Simulation summary

crystal & symmetry & theory & constrained-RPA Hund's rule coupling in the frontier d manifold [eV] & energy cost of moving an electron between two ions divided by the hopping broadening of its orbitals & frontier d-band interaction-to-bandwidth ratio U/W (cRPA) & constrained-RPA on-site interaction U for the frontier d manifold [eV] \\
\hline
NbSiSe3 & R-3 & constrained RPA (on r2SCAN's bands without spin) & 0.24 & 0.65 & 0.81 & 1.9 \\